Computed values

We ran DFT-r2SCAN on MgCr2O7 (space group P2_1, no. 4) and found that its energy above hull is 54 meV/atom, its cohesive energy is 4.84 eV/atom and its density is 2.78 g/cm³.
When AuSnAsTe3 (space group P21/m) is calculated with r2SCAN+rVV10, the energy above hull is 97 meV/atom, the cohesive energy is 3.01 eV/atom, the density is 7.68 g/cm³ and the formation energy with spin-orbit coupling is -0.026 eV/atom.
In experiments on ZrPdSn (F-43m), the density is 8.32 g/cm³ (AgAsMg type, powder, X-ray density). We ran DFT-r2SCAN on half-Heusler ZrPdSn and found that its energy above hull is 0.0 meV/atom, its cohesive energy is 5.21 eV/atom, its density is 8.18 g/cm³ and its formation energy with spin-orbit coupling is -0.863 eV/atom.
We ran r2SCAN+U on MnCmGeO5 (space group P-1, no. 2) and found that its energy above hull is 0.0 meV/atom, its density is 7.66 g/cm³, its net moment is 3 μB per formula unit and its formation energy with spin-orbit coupling is -2.540 eV/atom.
When K3GdTe2O9 (space group P63/mmc) is calculated with DFT-r2SCAN, the energy above hull is 0.0 meV/atom, the cohesive energy is 4.39 eV/atom, the density is 4.91 g/cm³ and the formation energy with spin-orbit coupling is -1.935 eV/atom.
We ran r2SCAN+rVV10 on RbSbOSe (space group Cc, no. 9) and found that its energy above hull is 39 meV/atom, its cohesive energy is 3.52 eV/atom, its density is 4.42 g/cm³ and its formation energy with spin-orbit coupling is -1.219 eV/atom.
As measured, PbS (Fm-3m) has a cohesive energy of 137 kcal/mol and a formation enthalpy of -100.4 kJ/mol (298 K). As measured, PbS (cubic, Fm-3m) has a density of 7500 kg/m³ (299 K). When PbS (space group P63/mmc) is calculated with r2SCAN+rVV10, the energy above hull is 68 meV/atom, the cohesive energy is 3.69 eV/atom, the density is 7.49 g/cm³ and the formation energy with spin-orbit coupling is -0.486 eV/atom.
We ran r2SCAN+rVV10 on C3HClS3 (space group P2_1/c, no. 14) and found that its energy above hull is 301 meV/atom, its cohesive energy is 4.36 eV/atom and its density is 1.99 g/cm³.
When Ba4HfRu3O12 (space group R-3m, no. 166) is calculated with DFT-r2SCAN, the energy above hull is 0.0 meV/atom, the cohesive energy is 5.83 eV/atom, the density is 7.25 g/cm³ and the formation energy with spin-orbit coupling is -2.456 eV/atom.
We ran DFT-r2SCAN on Na2NiS2 (space group Cmc21) and found that its energy above hull is 0.0 meV/atom, its cohesive energy is 3.51 eV/atom and its density is 3.02 g/cm³.
When KCoZrS3 (space group Cmcm, no. 63) is calculated with DFT-r2SCAN, the energy above hull is 0.0 meV/atom, the cohesive energy is 4.81 eV/atom and the density is 3.67 g/cm³.
We ran DFT-r2SCAN on K3NaOs2O8 (space group P-3m1, no. 164) and found that its energy above hull is 62 meV/atom, its cohesive energy is 4.54 eV/atom, its density is 4.59 g/cm³ and its formation energy with spin-orbit coupling is -1.501 eV/atom.